First-principles data

With r2SCAN+D4, we obtain for GeSbSe (C2/m) a cell volume of 343.6 Å³ and a number of formula units Z of 4.
With r2SCAN meta-GGA, we obtain for Y₂Ca₃Sb₄ (P1̄) a cell volume of 541.3 Å³ and a number of atoms in the cell of 18.
With r2SCAN meta-GGA, we obtain for Sn₂Ru₃Ta₂ (R3m) a cell volume (hexagonal axes, 21 atoms) of 366.0 Å³.
With r2SCAN meta-GGA, we obtain for CaMoF6 (Fm-3m) a cell volume of 596.9 Å³ and a number of formula units Z of 4.
With DFT (PBEsol), we obtain for MgV5Ru6 (Immm) a cell volume (24 atoms) of 317.8 Å³ and a volume per atom of 13.24 Å³.
With DFT (PBEsol), we obtain for NbTaK₂O₆ (Fm3̄m) a cell volume of 506.6 Å³ and a number of formula units Z of 4.
Calculations on monoclinic CuF2 (P21/c) with PBE+D3 yield a cell volume (6 atoms) of 71.82 Å³ and a volume per atom of 11.97 Å³.
Calculations on Ge₂Sb₂S₅ (Cm) with PET-OMAD-S (machine-learned potential) yield a cell volume (Z = 2) of 404.7 Å³.
With DFT (PBE), we obtain for dimorphite (As₄S₃) (Pnma) a cell volume of 967.1 Å³, a number of formula units Z of 4 and a volume per atom of 34.54 Å³.
Calculations on MnS (P6₃/mmc) with r2SCAN+rVV10 yield a cell volume of 67.12 Å³, a number of atoms in the cell of 4 and a volume per atom of 16.78 Å³.
With SevenNet-l3i5 (machine-learned potential), we obtain for InTiO₃ (R3c) a cell volume (hexagonal axes) of 361.6 Å³ and a number of formula units Z of 6.
Calculations on MoSnSe₄ (P6̄m2) with DFT-LDA yield a cell volume of 130.4 Å³ and a number of atoms in the cell of 6.
Calculations on Mn₄PrC₄ (P4₂/n) with DFT (PBE) yield a cell volume (Z = 2) of 182.0 Å³.
Calculations on YCa₃Sb₃ (R3c) with r2SCAN+rVV10 yield a cell volume (hexagonal axes) of 1236 Å³ and a number of atoms in the cell of 42.
With r2SCAN meta-GGA, we obtain for rhombohedral B₁₃C₂ a cell volume (hexagonal axes, Z = 3) of 333.4 Å³.
Calculations on VTi₃ (Cmcm) with PET-OMAD-S (machine-learned potential) yield a cell volume of 250.8 Å³ and a number of atoms in the cell of 16.
With r2SCAN meta-GGA, we obtain for Zr2Cu (I4/mmm) a cell volume of 115.9 Å³, a number of atoms in the cell of 6 and a volume per atom of 19.32 Å³.
Calculations on W₄S₃Se₅ (P3m1) with PBE+D3(BJ) yield a cell volume of 226.6 Å³, a number of atoms in the cell of 12 and a volume per atom of 18.89 Å³.
Calculations on Ru2IrNi (I4/mmm) with DFT (PBE) yield a cell volume (Z = 2) of 106.5 Å³.
Calculations on RhCu2Al4 (Cmmm) with MACE-MPA-0 (machine-learned potential) yield a cell volume of 203.2 Å³, a number of formula units Z of 2 and a volume per atom of 14.52 Å³.
Calculations on V₄Cu₃AgO₁₂ (R3) with r2SCAN+U yield a cell volume (hexagonal axes, 60 atoms) of 584.4 Å³.
Calculations on In4PAsBi2 (P-42m) with r2SCAN meta-GGA yield a cell volume of 259.3 Å³ and a number of atoms in the cell of 8.
Calculations on CaPbZr2O6 (Imm2) with DFT (PBEsol) yield a cell volume (20 atoms) of 268.4 Å³.
Calculations on Y3Pd2Pt4In3 (P-3m1) with r2SCAN meta-GGA yield a cell volume of 231.8 Å³ and a number of atoms in the cell of 12.
Calculations on Pb₂IrCa (Cmcm) with DFT (PBEsol) yield a cell volume of 380.1 Å³, a number of formula units Z of 4 and a volume per atom of 23.76 Å³.
With PET-OMAD-S (machine-learned potential), we obtain for Sc5AlN6 (P31m) a cell volume (12 atoms) of 151.3 Å³.
Calculations on PbCdSTe (Pmm2) with HSE06 hybrid DFT yield a cell volume (Z = 1) of 121.6 Å³ and a volume per atom of 30.40 Å³.
With PET-OMat-S (machine-learned potential), we obtain for AlCaNaAs₂ (Pmmm) (remark: doubtful: it relaxed to a cell whose proportions differ from the given one's by over 8%) a cell volume of 146.6 Å³, a number of atoms in the cell of 5 and a volume per atom of 29.32 Å³.
With HSE06+D3, we obtain for Te₂Se (R3m) a cell volume (hexagonal axes, 9 atoms) of 256.8 Å³.
Calculations on Pt₅Ca (P6/mmm) with DFT (PBEsol) yield a cell volume (6 atoms) of 107.1 Å³ and a volume per atom of 17.85 Å³.
Calculations on ScSe₂ (P1̄) with r2SCAN+rVV10 yield a cell volume of 151.3 Å³ and a number of atoms in the cell of 6.
With DFT (PBEsol), we obtain for Cu4ZrS4 (I-42m) a cell volume (18 atoms) of 322.2 Å³.